Computed values

When Ge (germanium) [Cmcm] is calculated with GGA-PBEsol, the volume of the conventional unit cell is 590.9 Å³, the number of atoms in the cell is 24 and the volume per atom is 24.62 Å³.

We ran r²SCAN on B2 RuAl [Pm-3m] and found that its volume of the conventional unit cell is 26.51 Å³ and its number of atoms in the cell is 2.

We ran r²SCAN on half-Heusler ScPdSb and found that its unit cell volume (Z = 4) is 256.2 Å³ and its volume per atom is 21.35 Å³.

We ran MACE-MPA-0 (machine-learned potential) on Al5P2Sb3 [Imm2] and found that its unit cell volume is 513.9 Å³ and its number of atoms in the cell is 20.

When Li3LaSb2 [P-3m1] is calculated with r²SCAN, the cell volume V is 139.4 Å³, the number of formula units Z is 1 and the volume per atom is 23.24 Å³.

When La6Zn2O6Te2Se3 [Imm2] is calculated with r²SCAN, the conventional cell volume is 827.6 Å³ and the number of atoms in the cell is 38.

When In2AlGa5P6As2 [Pm] is calculated with r²SCAN, the volume of the conventional unit cell is 355.5 Å³ and the number of atoms in the cell is 16.

When KRbU2O6 [Fm-3m] is calculated with SevenNet-l3i5 (machine-learned potential), the unit cell volume (40 atoms) is 656.3 Å³.

We ran HSE on Sr5CaAg4In2 [C2/m] and found that its unit cell volume is 745.1 Å³ and its number of formula units Z is 2.

When IrPd2Ge4 [P-1] is calculated with PET-OMat-S (machine-learned potential), the volume of the unit cell is 120.1 Å³ and the number of atoms in the cell is 7.

We ran TPSS on PtZn3 [P4/mmm] and found that its cell volume V is 56.91 Å³ and its number of formula units Z is 1.

When H-phase Ti2AlC is calculated with GGA-PBEsol, the conventional cell volume is 108.9 Å³, the number of atoms in the cell is 8 and the volume per atom is 13.62 Å³.

When CsHgF [P4/nmm] is calculated with PET-MAD-S 1.6 (machine-learned potential), the cell volume is 174.9 Å³ and the number of atoms in the cell is 6.

We ran HSE06+D3 on C6Al2Cl10N2S4 [P-1] and found that its unit cell volume is 553.6 Å³ and its number of formula units Z is 1.

When Ag2Br3Cl [Pm] is calculated with HSE06+D3(BJ), the cell volume V is 154.4 Å³ and the number of formula units Z is 1.

We ran r²SCAN on ScAuIn5 [P4/mmm] and found that its volume of the conventional unit cell is 163.8 Å³, its number of atoms in the cell is 7 and its volume per atom is 23.41 Å³.

When SiGe [Cm] is calculated with GFN1-xTB (tight binding), the cell volume is 277.1 Å³ and the number of atoms in the cell is 12.

When Li2HgS2 [I4/mmm] is calculated with GGA-PBEsol, the conventional cell volume is 202.8 Å³, the number of atoms in the cell is 10 and the volume per atom is 20.28 Å³.

We ran r²SCAN on Nb5Ga [Cmmm] and found that its volume of the conventional unit cell (12 atoms) is 209.8 Å³.

When MgSnPb3Se3Te2 [Cm] is calculated with SevenNet-0 (machine-learned potential), the conventional cell volume (20 atoms) is 600.5 Å³.

We ran GGA-PBE on In4GaSb5 [I-4m2] and found that its cell volume V (20 atoms) is 704.3 Å³ and its volume per atom is 35.22 Å³.

When La2YS3 [Immm] is calculated with PET-OMAD-S (machine-learned potential), the unit-cell volume (Z = 2) is 276.6 Å³.

When La2CoRhO6 [R-3] is calculated with PET-OMat-S (machine-learned potential), the unit cell volume (hexagonal axes, 30 atoms) is 373.9 Å³.

We ran GFN1-xTB (tight binding) on Cu3AgBr4 [P-43m] and found that its conventional cell volume is 208.7 Å³ and its number of atoms in the cell is 8.